Formula & Space group & Method & Result \\
\hline
F6MnSr & R-3m, No. 166 & r²SCAN+U & volumetric strain ΔV/V_0 due to filling with Li 23.0 %; average open-circuit voltage (OCV) for Li insertion 4.24 V; average binding energy E_b of Li in the voids of the host lattice 4.24 eV per atom; energy above competing phases after full Li insertion 17 meV per atom; average voltage V_ave on Li uptake 4.24 V \\
Cr2CuO7 & C2/c, No. 15 & r²SCAN+U & volumetric strain ΔV/V_0 due to filling with Li 26.6 %; average open-circuit voltage (OCV) for Li insertion 3.44 V; average binding energy E_b of Li in the voids of the host lattice 3.44 eV per atom; number of Li atoms inserted per formula unit 1; energy above competing phases after full Li insertion 71 meV per atom \\